Q: What does PBEsol give for Pd3Te2 (No. 155)?
A: The near-Fermi-level density of states (DOS, window half-width ≈ 0.2 eV) is 0.322 states/eV per atom, the direction-averaged ωp is 3.755 eV, the ab-plane unscreened plasma frequency is 3.714 eV, the c-axis unscreened plasma energy is 3.835 eV, the bulk resistivity × MFP, directional mean is 21.69 10⁻¹⁶ Ω m² and the bulk resistivity × MFP, basal plane is 21.80 10⁻¹⁶ Ω m².

Task: estimate the r2SCAN-L result for BaSrRh2O6 (No. 156) ((0001) biaxial strain, ε∥ = +3.6%, ε⊥ = 0).
Answer: near-Fermi-level density of states (DOS, window half-width ≈ 0.2 eV) 0.645 states/eV per atom, ΔE vs. the undeformed cell 15.08 meV/atom and average in-plane stress (σxx + σyy)/2 (tensile > 0) 4.726 GPa